MgScAlO4 (R3m)
functional: PBEsol
conventional cell volume (hexagonal axes): 226.0 Å³
number of formula units Z: 3
volume per atom: 10.76 Å³

VW3CN3 (P3m1, no. 156)
functional: PET-OMat-S (machine-learned potential)
conventional cell volume: 80.51 Å³
number of atoms in the cell: 8
volume per atom: 10.06 Å³

Cr6NiPt (Pm-3, no. 200)
functional: PET-OMat-S (machine-learned potential)
conventional cell volume: 97.01 Å³
number of atoms in the cell: 8

Rb2PdAs2 (Cmcm, no. 63)
functional: r²SCAN
conventional cell volume (Z = 4): 619.2 Å³